First-principles data

HgTi3N2 [P63/mmc]
functional: r2SCAN
cell volume: 151.3 Å³
number of atoms in the cell: 12

Ge2 Sn1 [I-4m2, tetragonal]
functional: HSE12s
cell volume: 320.6 Å³
number of formula units Z: 4
volume per atom: 26.71 Å³

Cu1 S2 Sc1 [R-3m, rhombohedral]
functional: LDA
cell volume (hexagonal axes, Z = 3): 246.0 Å³

Se4 Ta1 W1 [P-6m2, hexagonal]
functional: rev-vdW-DF2
cell volume (6 atoms): 128.0 Å³

Zn2AsBr [P3m1]
functional: PET-OMat-S (machine-learned potential)
cell volume (Z = 1): 110.1 Å³

C1 Fe3 Pd1 [Pm-3m, cubic]
functional: MS-PBEl
cell volume: 57.49 Å³
number of formula units Z: 1

cubic Gd2O3
functional: vdW-DF-cx
cell volume: 1245 Å³
number of formula units Z: 16

BaGe4O9 [P321]
functional: r2SCAN
cell volume: 559.0 Å³
number of atoms in the cell: 42
volume per atom: 13.31 Å³